First-principles data

Formula; Method; Remark; Electron barrier [eV]; Hole barrier [eV]
Cu₂CdSiTe₄(103) contacted by LiPb(101̄1), fit 3; r2SCAN+rVV10 with HSE06 band edges; this method failed a lab check: a barrier's change between two metals on one substrate; 0.238; 0.901
copper indium oxide (112̄0) contacted by tetragonal molybdenum dioxide (100); r2SCAN+rVV10 with HSE06 band edges; this method failed a lab check: a barrier's change between two metals on one substrate; 0.662; 1.02